Simulation summary

With r²SCAN+D4, we obtain for monoclinic CPNCl2 (P2_1) a total magnetic moment per formula unit of 0.00 μB. Calculations on monoclinic ScBr2Cl (C2/m) with r²SCAN+D4 yield a magnetic moment of 0.00 μB per formula unit. With BEEF-vdW, we obtain for corundum-type V2O3 (remark: other calculations of this phase find no net moment) a total magnetic moment per formula unit of 4.0 μB. With DFT-r2SCAN, we obtain for ScTc2 (Fd-3m) a net magnetic moment of 0.00 μB per formula unit. With DFT-HSE06, we obtain for monoclinic MoLiF4 (P2/c) a magnetic moment of 0.00 μB per formula unit. With r²SCAN+U, we obtain for Ca2V3O8 (C2/m) (remark: the magnetic order is undecided) a net magnetic moment of 3.00 μB per formula unit. Calculations on tetragonal ThAsS (P4/nmm) with DFT-r2SCAN yield a magnetic moment per formula unit of 0.00 μB. With DFT-r2SCAN, we obtain for orthorhombic PtHo (Cmcm) (remark: 4f moments left out) a net magnetic moment of 0.00 μB per formula unit. With DFT-PBEsol, we obtain for tetragonal Ir5SiB2 (I4/mcm) a total spin moment of 0.00 μB per formula unit. With DFT (LDA), we obtain for rutile VO2 (P4_2/mnm) a magnetic moment of 0.91 μB per formula unit. With DFT-r2SCAN, we obtain for Al8Mo11ReN24 (C2) a total magnetic moment of 0.00 μB/formula unit. With r²SCAN+rVV10, we obtain for barite-type BeBaF4 a net magnetic moment of 0.00 μB per formula unit. Calculations on orthorhombic MnKCl3 (Imma) with r²SCAN+U+rVV10 yield a net magnetic moment of 0.00 μB per formula unit. Calculations on rhombohedral CrCsF6 (R3m) with r²SCAN+U (remark: the magnetic order is undecided) yield a magnetic moment of 1.00 μB per formula unit. Calculations on monoclinic Hf2ScAgO6 (P2/m) with DFT-r2SCAN yield a total magnetic moment of 0.00 μB per formula unit. With r²SCAN+rVV10, we obtain for orthorhombic Nb2SnTlS4 (Pmm2) a net magnetic moment of 0.00 μB per formula unit.